Simulation summary

Mn1 Ni3 Sc1 Zr1 (R3m); r2SCAN meta-GGA; permittivity at 633 nm (ε1) -3.1; permittivity at 633 nm (ε2) 22
Ti2SbN (P63/mmc); r2SCAN meta-GGA; permittivity at 633 nm (ε1) -4.0; permittivity at 633 nm (ε2) 19
B1 Pt6 Si1 Sr2 (R-3m); r2SCAN meta-GGA; permittivity at 633 nm (ε1) -2.5; permittivity at 633 nm (ε2) 18
MgRhZn4 (F-43m); r2SCAN meta-GGA; permittivity at 633 nm (ε1) 11; permittivity at 633 nm (ε2) 13
B4 Ca2 Rh5 (Fmmm); r2SCAN meta-GGA; permittivity at 633 nm (ε1) -1.5; permittivity at 633 nm (ε2) 18
Ge5 Ta2 Ti4 (Ibam); r2SCAN meta-GGA; permittivity at 633 nm (ε1) 6.5; permittivity at 633 nm (ε2) 23
La1 P2 Zr1 (R-3m); r2SCAN meta-GGA; permittivity at 633 nm (ε1) 8.7; permittivity at 633 nm (ε2) 7.6
Ru2 Sn1 Ta1 (I4/mmm); r2SCAN meta-GGA; permittivity at 633 nm (ε1) 24; permittivity at 633 nm (ε2) 20
Al3 Sc1 Th2 (P6_3/mmc); r2SCAN meta-GGA; permittivity at 633 nm (ε1) -8.6; permittivity at 633 nm (ε2) 30
Al7 Au4 Mg3 (C2/m); r2SCAN meta-GGA; permittivity at 633 nm (ε1) -13; permittivity at 633 nm (ε2) 24
CaLaPt2Zn2 (P-3m1); r2SCAN meta-GGA; permittivity at 633 nm (ε1) -8.7; permittivity at 633 nm (ε2) 14
Co2NbGa (Fm-3m); r2SCAN meta-GGA; permittivity at 633 nm (ε1) 36; permittivity at 633 nm (ε2) 15
MnCuAuZn (F-43m); r2SCAN meta-GGA; permittivity at 633 nm (ε1) -11; permittivity at 633 nm (ε2) 7.4
Au1 S2 Sn1 (R-3m); r2SCAN+rVV10; permittivity at 633 nm (ε1) 11; permittivity at 633 nm (ε2) 4.6
YPd2B (P6222); r2SCAN meta-GGA; permittivity at 633 nm (ε1) 2.5; permittivity at 633 nm (ε2) 17
LaNiRhIn (Pmma); r2SCAN meta-GGA; permittivity at 633 nm (ε1) -4.1; permittivity at 633 nm (ε2) 16